Calculated properties

Be(0001) (P6_3/mmc) grown on SrZrO3(101) (Pnma), coincidence cell 2 by r2SCAN+rVV10 → closest atomic contact across the interface 1.58 Å, interface dipole barrier 2.16 eV
CdRb2Se4Zn2 (No. 12) by r²SCAN → r²SCAN energy gap without spin-orbit interaction 1.99 eV
Cs2HgO2 (I4/mmm), electrons by r2SCAN + spin-orbit coupling → Seebeck coefficient S at room temperature and doping concentration 1e+18 cm⁻³ -630 μV K⁻¹, Seebeck coefficient S at room temperature and doping concentration 1e+19 cm⁻³ -432 μV K⁻¹, Seebeck coefficient S at room temperature and doping concentration 1e+20 cm⁻³ -242 μV K⁻¹, Seebeck coefficient S at room temperature and doping concentration 1e+21 cm⁻³ -101 μV K⁻¹
Li6BaBi2Te (R3m), temperature: 600, bands: hse06, carriers: electrons, doping: 19 by r2SCAN's bands fitted to HSE06's (with spin-orbit coupling) → band gap used in the calculation (HSE06 with spin-orbit coupling) 0.32 eV
Ca4H5N (No. 71) by r²SCAN → energy above the ground-state hull 52 meV atom⁻¹, atomisation energy per atom 3.21 eV/atom, density 1.98 g cm⁻³
GaMg (No. 63), (110) facet, thickness t = 11.0 Å by TM (remark: doubtful: it includes the strain energy of another functional's geometry) → γ_surf 0.90 J/m2
AsGeLa2Pd2 (No. 187) by r²SCAN → ratio of absorption cross-section to particle volume for a small sphere suspended in water at wavelengths of 400 to 700 nm 17 μm²/μm³, ratio of absorption cross-section to particle volume for a small sphere suspended in water at wavelengths of 700 to 1350 nm 6.8 μm²/μm³
In2Se4Te (No. 87), electrons as charge carriers by HSE06 + spin-orbit coupling → Seebeck coefficient S at room temperature and doping concentration 1e+18 cm⁻³ -420 μV K⁻¹, Seebeck coefficient S at room temperature and doping concentration 1e+19 cm⁻³ -229 μV K⁻¹, Seebeck coefficient S at room temperature and doping concentration 1e+20 cm⁻³ -80 μV K⁻¹, Seebeck coefficient S at room temperature and doping concentration 1e+21 cm⁻³ -35 μV K⁻¹